First-principles data

compound & space group & functional & plasma energy [eV] & RMS Fermi velocity [×10⁵ m/s] & ρ·λ [×10⁻¹⁶ Ω m²] & min. plasma freq. [eV] & maximum plasma frequency [eV] & product of bulk resistivity and mean free path (ρ0λ) along the optimal axis [×10⁻¹⁶ Ω m²] \\
\hline
FeW2V5 & I4/mmm & r2SCAN & 4.26 & 3.63 & 11.0 & 3.29 & 4.66 & 9.04 \\
IrSc2CoO8 & Cmmm & r2SCAN+U & 1.26 & 1.67 & 56.8 & 1.16 & 1.39 & 46.8 \\
PtNiCaGe2 & I-4m2 & r2SCAN & 4.97 & 5.39 & 11.2 & 4.93 & 5.05 & 10.4 \\
TiBeRbSe3 & P21/m & r2SCAN+rVV10 & 0.72 & 1.65 & 174 & 0.17 & 1.14 & 81.1 \\
AlCo2Mg & P4/mmm & r2SCAN & 3.73 & 3.93 & 15.4 & 3.47 & 3.85 & 14.0 \\
Al2AgLaSi & Imm2 & r2SCAN & 2.80 & 4.66 & 31.7 & 2.66 & 2.89 & 30.0 \\
Ga2Au7Ag2 & Immm & r2SCAN & 5.92 & 9.81 & 14.5 & 5.42 & 6.61 & 12.4 \\
PtPd2RhBa8 & Cmmm & r2SCAN & 1.81 & 3.55 & 56.1 & 1.73 & 1.89 & 50.5 \\